r²SCAN predicts that tetragonal ZrSb$_4$O$_{12}$ in I4/mmm has a mean electron mass of 0.42 electron masses.